Computed values

CrGaIr2O8 [Immm] by r²SCAN => average volume per atom 10.2 Å³ per atom
Al3LaO6 [C2/c], conduction electrons by HSE06 + SOC => absolute Seebeck coefficient S(T = 600 K) at doping level N = 1e+18 cm⁻³ -473 μV/K, absolute Seebeck coefficient S(T = 600 K) at doping level N = 1e+19 cm⁻³ -278 μV/K, absolute Seebeck coefficient S(T = 600 K) at doping level N = 1e+20 cm⁻³ -114 μV/K